amorphous Si65Al30Y5 oxynitride with 55% N / r²SCAN+rVV10 (remark: a learned potential made the glass) / density ρ 3.019 g/cm³ / E 162.939 GPa / mean cation coordination number 4.169 / mean bond length ⟨d⟩ 1.802 Å / ΔE_f -1.959 eV atom⁻¹
aluminum scandium oxynitride glass (Al0.85Sc0.15O1.225N0.183) / r²SCAN+rVV10 (remark: a learned potential made the glass) / density ρ 3.21 g/cm³
amorphous Co60Si20B11Y9 / r2SCAN (remark: a learned potential made the glass) / density ρ 6.945 g/cm³ / average coordination number 11.6 / mean bond length ⟨d⟩ 2.544 Å / ΔE_f -0.192 eV atom⁻¹
Al0.51Si0.39K0.1Ox glass / r²SCAN+rVV10 (remark: a learned potential made the glass) / density ρ 2.523 g/cm³ / E 80.435 GPa / mean cation coordination number 4.443 / mean bond length ⟨d⟩ 1.922 Å / ΔE_f -3.044 eV atom⁻¹
Ca16PtSi7O32 [P1] / r2SCAN / density ρ 3.30 g/cm³ / energy relative to competing phases 54 meV atom⁻¹ / cohesive energy of the solid 6.04 eV atom⁻¹
Nd3Ni2Sn7 [Cmmm] / r2SCAN / density ρ 7.96 g/cm³ / energy relative to competing phases 21 meV atom⁻¹ / total DOS at the Fermi energy 0.29 per eV per atom
silicon zirconium oxynitride glass (Si0.88Zr0.12O0.317N1.122) / r²SCAN+rVV10 (remark: a learned potential made the glass) / density ρ 3.375 g/cm³ / E 207.725 GPa / mean cation coordination number 4.256 / mean bond length ⟨d⟩ 1.805 Å / ΔE_f -1.504 eV atom⁻¹
Y2Ga [Pnma] / r2SCAN / density ρ 5.12 g/cm³
BaSn2P2 [R-3m] / r2SCAN / density ρ 5.20 g/cm³ / energy relative to competing phases 25 meV atom⁻¹ / cohesive energy of the solid 3.65 eV atom⁻¹
Mn4Co2Po [Cmcm] / r2SCAN / density ρ 7.53 g/cm³ / energy relative to competing phases 63 meV atom⁻¹ / cohesive energy of the solid 3.68 eV atom⁻¹ / total DOS at the Fermi energy 0.27 per eV per atom
InCrTeO6 [P-31c] / r²SCAN+U / density ρ 6.29 g/cm³ / energy relative to competing phases 13 meV atom⁻¹
Pd2ZnAl [Fm-3m] / r2SCAN / density ρ 9.024 g/cm³ / mean nearest-neighbour distance 2.632 Å / average distance from Zn to its 12 nearest neighbors 2.768 Å